Calculated properties

Compound & Symmetry & Method & Result \\
\hline
C2H6Br5SeTa & No. 36 & HSE06+D3(BJ) & cell volume 1152 Å³; number of atoms in the cell 60 \\
CoAgCu & I4mm & LDA & cell volume (Z = 2) 74.63 Å³ \\
Lu2Sc2N2O3 & No. 8 & GGA-PBEsol & cell volume 238.3 Å³; number of formula units Z 2 \\
ZrSiGeO6 & P2 & MACE-MPA-0 (machine-learned potential) & cell volume 168.0 Å³; number of atoms in the cell 9; volume per atom 18.67 Å³ \\